Crystal	Space group	System	Method	Result
Cs2YScSe4 (cesium yttrium scandium selenide)	#164	+3.6% biaxial strain in the (11-20) plane	PET-MAD-S 1.6 (machine-learned potential)	E_strain 20.23 meV atom⁻¹; average in-plane stress (tensile positive) 2.732 GPa
α-NaFeO2-type SrHfN2	R-3m	-1% biaxial strain in the (0001) plane	CHGNet 0.3.0 (machine-learned potential)	E_strain 2.531 meV atom⁻¹; average in-plane stress (tensile positive) -2.700 GPa
MgHgSe2	P-4m2	+3.6% biaxial strain in the (001) plane	WC	E_strain 7.945 meV atom⁻¹; average in-plane stress (tensile positive) 1.274 GPa
intermetallic RuCo6Ag3	#156	+1.2% uniaxial strain along [1-100]	MACE-MPA-0 (machine-learned potential)	E_strain 1.253 meV atom⁻¹; tension-positive uniaxial stress 2.453 GPa
NaCu2VS4 (sodium copper vanadium sulfide)	#111	+1.2% uniaxial strain along [110]	SevenNet-l3i5 (machine-learned potential)	E_strain 0.401 meV atom⁻¹; tension-positive uniaxial stress 0.435 GPa
InBi	P4/nmm	-1.2% biaxial strain in the (100) plane	PET-OMat-S (machine-learned potential)	E_strain 1.232 meV atom⁻¹; average in-plane stress (tensile positive) -0.428 GPa
TiBi2FeO6 (titanium bismuth iron oxide)	#148	+3% biaxial strain in the (0001) plane, other dimensions held	PET-OMat-S (machine-learned potential)	E_strain 17.92 meV atom⁻¹; average in-plane stress (tensile positive) 6.776 GPa
K2Ca2BiAs (potassium calcium bismuth arsenide)	#99	+0.75% biaxial strain in the (001) plane	SevenNet-0 (machine-learned potential)	E_strain 0.353 meV atom⁻¹; average in-plane stress (tensile positive) 0.199 GPa
Na3GaI4 (sodium gallium iodide)	#139	+3% uniaxial strain along [110], other dimensions held	DFT (PBEsol)	E_strain 2.352 meV atom⁻¹; tension-positive uniaxial stress 0.810 GPa
Cd3Hg2Se5	I-4m2	+2% uniaxial strain along [100], other dimensions held	r2SCAN meta-GGA	E_strain 2.707 meV atom⁻¹; tension-positive uniaxial stress 1.474 GPa
chalcopyrite-type zinc tin antimonide	-	+1.2% biaxial strain in the (001) plane	PET-OMAD-S (machine-learned potential)	E_strain 1.576 meV atom⁻¹; average in-plane stress (tensile positive) 0.671 GPa
BaSr2ZnSi2O8	#164	-0.75% biaxial strain in the (11-20) plane	DFT (PBEsol)	E_strain 1.044 meV atom⁻¹; average in-plane stress (tensile positive) -1.740 GPa
TiSiC2	R3m	-1% uniaxial strain along [0001]	SOGGA	E_strain 1.209 meV atom⁻¹; tension-positive uniaxial stress -3.275 GPa
CuAgCdGeSe2Te2	#1	+2% uniaxial strain along [010]	DFT (PBEsol)	E_strain 0.988 meV atom⁻¹; tension-positive uniaxial stress 0.634 GPa
NiAs-type NbS	P63/mmc	-1.5% uniaxial strain along [1-100]	PET-MAD-S 1.6 (machine-learned potential)	E_strain 1.667 meV atom⁻¹; tension-positive uniaxial stress -2.231 GPa
SnSi3 (tin silicide)	#63	-2.25% biaxial strain in the (100) plane, other dimensions held	GFN1-xTB (tight binding)	E_strain 12.31 meV atom⁻¹; average in-plane stress (tensile positive) -3.774 GPa
BaSrTa2O6	P4/mmm	+2.4% shear strain between [001] and [110]	MACE-MPA-0 (machine-learned potential)	E_strain 1.276 meV atom⁻¹; shearing stress 1.241 GPa
boron monoselenide (BSe)	#166	+2% biaxial strain in the (0001) plane, other dimensions held	rev-vdW-DF2	E_strain 10.44 meV atom⁻¹; average in-plane stress (tensile positive) 4.946 GPa
wurtzite BeTe	P63mc	-1.2% biaxial strain in the (0001) plane	r2SCAN meta-GGA	E_strain 3.141 meV atom⁻¹; average in-plane stress (tensile positive) -1.870 GPa
InGaAl3P5 (indium gallium aluminum phosphide)	#44	-1% biaxial strain in the (001) plane	MACE-MPA-0+D3(BJ) (machine-learned potential)	E_strain 1.428 meV atom⁻¹; average in-plane stress (tensile positive) -1.075 GPa
Pb6S5Se	#12	+1.6% uniaxial strain along [100], other dimensions held	r2SCAN meta-GGA	E_strain 1.968 meV atom⁻¹; tension-positive uniaxial stress 1.489 GPa
Ag2CdSiS4	Pmn21	+1.2% biaxial strain in the (010) plane	r²SCAN+D3(BJ)+SOC	E_strain 1.337 meV atom⁻¹; average in-plane stress (tensile positive) 0.836 GPa
LaY2O4 (lanthanum yttrium oxide)	#63	-0.75% biaxial strain in the (001) plane	HISS	E_strain 1.569 meV atom⁻¹; average in-plane stress (tensile positive) -2.215 GPa
Sc3O	P6322	+0.5% biaxial strain in the (0001) plane	PET-OMAD-S (machine-learned potential)	E_strain 0.467 meV atom⁻¹; average in-plane stress (tensile positive) 0.869 GPa
Ba2PbTiO6 (barium lead titanium oxide)	#225	+1% biaxial strain in the (001) plane	DFT (PBEsol)	E_strain 2.317 meV atom⁻¹; average in-plane stress (tensile positive) 2.835 GPa
intermetallic Zn7Cu	#69	-4.5% biaxial strain in the (010) plane	HSE06 hybrid DFT	E_strain 11.56 meV atom⁻¹; average in-plane stress (tensile positive) -2.296 GPa
CdHgSeTe	Pmm2	+3% biaxial strain in the (010) plane, other dimensions held	r2SCAN meta-GGA	E_strain 15.90 meV atom⁻¹; average in-plane stress (tensile positive) 2.580 GPa
CuAg2C3N3S3	#8	+3.6% biaxial strain in the (001) plane	DFT (PBEsol)	E_strain 7.824 meV atom⁻¹; average in-plane stress (tensile positive) 1.669 GPa
Mg4La4N4SO3	#8	+3% biaxial strain in the (001) plane	DFT (PBEsol)	E_strain 8.023 meV atom⁻¹; average in-plane stress (tensile positive) 2.545 GPa
In2Ga3P5 (indium gallium phosphide)	#8	-1.2% uniaxial strain along [010]	GFN1-xTB (tight binding)	E_strain 1.010 meV atom⁻¹; tension-positive uniaxial stress -1.147 GPa
MgMoN2 (magnesium molybdenum nitride)	#194	-1% uniaxial strain along [0001]	BEEF-vdW	E_strain 1.584 meV atom⁻¹; tension-positive uniaxial stress -4.975 GPa
In2Se	P-3m1	-0.5% biaxial strain in the (11-20) plane	MACE-MPA-0 (machine-learned potential)	E_strain 0.239 meV atom⁻¹; average in-plane stress (tensile positive) -0.267 GPa